Computed values

Task: estimate the SCAN+rVV10 result for BaHfP<sub>2</sub> (R-3m).
Answer: unit cell volume (hexagonal axes) 289.3 Å³ and number of formula units Z 3

Q: What does MACE-MPA-0 (machine-learned potential) give for 21R-SiC (R3m)?
A: The cell volume V (hexagonal axes, Z = 21) is 443.6 Å³.

Q: What does MACE-MPA-0 (machine-learned potential) give for ZrTiO4 (P21)?
A: The unit cell volume (12 atoms) is 133.5 Å³.

Task: estimate the PET-MAD-S 1.6+D3(BJ) (machine-learned potential) result for ordered In<sub>0.5</sub>Al<sub>1.5</sub>O<sub>3</sub> (R3).
Answer: unit cell volume (hexagonal axes) 280.5 Å³, number of atoms in the cell 30 and volume per atom 9.350 Å³

Q: What does DFT-PBEsol give for Sc<sub>2</sub>RuSn (P4/mmm)?
A: The unit cell volume (4 atoms) is 76.83 Å³ and the volume per atom is 19.21 Å³.

Task: estimate the DFT (r2SCAN) result for NiCu (P6<sub>3</sub>/mmc).
Answer: unit cell volume (4 atoms) 43.56 Å³

Task: estimate the DFT-PBEsol result for NpRh<sub>2</sub>Ge<sub>2</sub> (I4/mmm).
Answer: unit-cell volume 170.8 Å³ and number of formula units Z 2

Task: estimate the hybrid DFT (HSE06) result for Ga<sub>3</sub>AlSbN<sub>3</sub> (Pm).
Answer: unit cell volume (Z = 1) 126.0 Å³

Q: What does HSE06+D3(BJ) give for InSbSe<sub>2</sub>Te (P3m1)?
A: The unit cell volume (Z = 1) is 131.8 Å³.

Task: estimate the r2SCAN+rVV10 result for Pb2CeCl8 (C2/m).
Answer: unit cell volume (Z = 2) 648.1 Å³

Q: What does SevenNet-0 (machine-learned potential) give for Nb<sub>8</sub>Pb (I4/mmm)?
A: The volume of the unit cell is 339.5 Å³ and the number of atoms in the cell is 18.

Q: What does DFT-PBEsol give for AgTaO<sub>3</sub> (Pm-3m)?
A: The unit-cell volume is 61.83 Å³ and the number of atoms in the cell is 5.

Task: estimate the DFT (r2SCAN) result for Bi<sub>6</sub>GaNb<sub>3</sub>O<sub>18</sub> (P1).
Answer: volume of the conventional unit cell 381.1 Å³ and number of formula units Z 1

Task: estimate the DFT (r2SCAN) result for AgAlAsCl<sub>7</sub> (P6<sub>3</sub>mc).
Answer: volume of the unit cell 593.6 Å³ and number of formula units Z 2

Task: estimate the rVV10 result for Hf<sub>2</sub>ZrTaSe<sub>2</sub>Te<sub>6</sub> (P1).
Answer: volume of the conventional unit cell (Z = 1) 351.0 Å³ and volume per atom 29.25 Å³

Task: estimate the PET-OMAD-S (machine-learned potential) result for AlInSb<sub>2</sub> (P-4m2).
Answer: unit cell volume 126.9 Å³ and number of formula units Z 1

Q: What does PET-OMAD-S (machine-learned potential) give for CdHgZnTe<sub>3</sub> (P3m1)?
A: The cell volume (6 atoms) is 193.6 Å³.

Task: estimate the DFT-PBE result for Co<sub>4</sub>HfZrGe<sub>4</sub> (Cmmm).
Answer: unit cell volume 293.8 Å³ and number of formula units Z 2

Q: What does rVV10 give for SnGeSbGaTe5 (P3m1)?
A: The unit cell volume (Z = 1) is 280.2 Å³.

Q: What does DFT-PBE give for CdZnSe<sub>2</sub> (P6<sub>3</sub>mc)?
A: The unit cell volume is 213.2 Å³ and the number of formula units Z is 2.

Q: What does DFT (r2SCAN) give for Sr3AsIBr2 (P4/mmm)?
A: The cell volume V (7 atoms) is 257.1 Å³.

Task: estimate the DFT-PBE result for BaAlGeH (P3m1).
Answer: volume of the unit cell 87.44 Å³, number of formula units Z 1 and volume per atom 21.86 Å³

Task: estimate the DFT (r2SCAN) result for AlAs.
Answer: cell volume V (Z = 4) 182.9 Å³

Q: What does SevenNet-l3i5 (machine-learned potential) give for ilmenite-type LiNbO<sub>3</sub> (R-3)?
A: The volume of the conventional unit cell (hexagonal axes) is 350.5 Å³ and the number of atoms in the cell is 30.

Task: estimate the PET-OMAD-S (machine-learned potential) result for W<sub>3</sub>P<sub>2</sub>N (R32).
Answer: unit cell volume (hexagonal axes, Z = 3) 232.0 Å³

Task: estimate the DFT (r2SCAN) result for Cs<sub>2</sub>Hg(TeO<sub>3</sub>)<sub>2</sub> (C2/m).
Answer: cell volume V (22 atoms) 470.4 Å³

Task: estimate the DFT-PBE result for Ag7Cu5Sn3Sb (Pmm2).
Answer: volume of the conventional unit cell 282.6 Å³ and number of atoms in the cell 16

Task: estimate the HSE06+D3(BJ) result for HgB<sub>2</sub>C<sub>8</sub>N<sub>8</sub> (P-3m1).
Answer: conventional cell volume (Z = 1) 312.8 Å³

Task: estimate the DFT (r2SCAN) result for Sr<sub>8</sub>PtAu (C2/m).
Answer: cell volume (20 atoms) 950.6 Å³

Q: What does DFT (r2SCAN) give for ScTaO4 (I-4m2)?
A: The volume of the conventional unit cell is 157.8 Å³ and the number of atoms in the cell is 12.

Task: estimate the DFT (r2SCAN) result for CeFe2Ni2Si (Cmmm).
Answer: unit cell volume 172.2 Å³, number of atoms in the cell 12 and volume per atom 14.35 Å³

Q: What does DFT-PBEsol give for TaAuZn<sub>4</sub> (P6/mmm)?
A: The unit cell volume is 89.36 Å³ and the number of atoms in the cell is 6.